First-principles data

Within DFT-r2SCAN, Sr3Ce2PuN6 [No. 12] is found to have a 5d orbital population per Ce atom (occupied states) of 1.7, a centroid of the occupied Ce 5d PDOS (E_VBM = 0) of -2.35 eV, a 4f orbital population per Ce atom (occupied states) of 0.9, a centroid of the occupied Ce 4f PDOS (E_VBM = 0) of -1.33 eV, a 6d orbital population per Pu atom (occupied states) of 1.7 and a centroid of the occupied Pu 6d PDOS (E_VBM = 0) of -2.40 eV.

BaAgAu2Ga2 [No. 164] was studied in DFT-r2SCAN, where its 5p orbital population per Ba atom (occupied states) equals 6.0, its band center ε_5p − EF of occupied Ba states equals -13.82 eV, its 4d orbital population per Ag atom (occupied states) equals 9.8, its band center ε_4d − EF of occupied Ag states equals -4.85 eV, its 5d orbital population per Au atom (occupied states) equals 9.6 and its band center ε_5d − EF of occupied Au states equals -4.93 eV.